Simulation summary

Q: What does DFT (r2SCAN) give for orthorhombic LaTmS3 (Pnma, no. 62)?
A: The electron effective mass is 0.48 electron masses.

Task: estimate the DFT (LDA) result for half-Heusler TiIrSb.
Answer: electron effective mass 0.63 electron masses

Q: What does r²SCAN+rVV10 give for CsCl-type CsI (Pm-3m)?
A: The electron effective mass is 0.55 electron masses.
Measurements on it find an electron mass of 0.42 m_e (CsCl type, band mass, not polaron mass).

Q: What does r²SCAN+U give for hexagonal BaGa3Cr9O19 (P63mc, no. 186)?
A: The electron effective mass is 2.30 electron masses.